DFT results

Formula & Space group & Functional & Result \\
\hline
ScCr2VO6 & R3 & r²SCAN+U & Sc RMS displacement per axis at 0 K 0.040 Å; Cr RMS displacement per axis at 0 K 0.035 Å; V RMS displacement per axis at 0 K 0.037 Å; O RMS displacement per axis at 0 K 0.051 Å \\
FeGaIrO$_6$ & P-31c, No. 163 & r²SCAN+U & Fe RMS displacement per axis at 0 K 0.041 Å; Ga RMS displacement per axis at 0 K 0.037 Å; Ir RMS displacement per axis at 0 K 0.025 Å; O RMS displacement per axis at 0 K 0.052 Å \\
CdGeN$_2$ & I-42d, No. 122 & r2SCAN meta-GGA & Cd RMS displacement per axis at 0 K 0.037 Å; Ge RMS displacement per axis at 0 K 0.033 Å; N RMS displacement per axis at 0 K 0.051 Å \\
Cd3BeS4 & I-42m & r2SCAN meta-GGA & Cd RMS displacement per axis at 0 K 0.045 Å; Be RMS displacement per axis at 0 K 0.070 Å; S RMS displacement per axis at 0 K 0.051 Å \\
Rb$_2$Si$_2$S$_5$ & C2/c, No. 15 & r²SCAN+rVV10 & Rb RMS displacement per axis at 0 K 0.058 Å; Si RMS displacement per axis at 0 K 0.053 Å; S RMS displacement per axis at 0 K 0.061 Å \\
zero-dimensional perovskite Cs$_4$SnBr$_6$ & - & r²SCAN+rVV10 & Cs RMS displacement per axis at 0 K 0.053 Å; Sn RMS displacement per axis at 0 K 0.046 Å; Br RMS displacement per axis at 0 K 0.059 Å \\
Fe$_2$Sc$_2$O$_7$ & Fd-3m, No. 227 & r²SCAN+U & Fe RMS displacement per axis at 0 K 0.036 Å; Sc RMS displacement per axis at 0 K 0.051 Å; O RMS displacement per axis at 0 K 0.058 Å \\
BaMg$_2$Se$_3$ & Immm, No. 71 & r²SCAN+rVV10 & Ba RMS displacement per axis at 0 K 0.043 Å; Mg RMS displacement per axis at 0 K 0.060 Å; Se RMS displacement per axis at 0 K 0.045 Å \\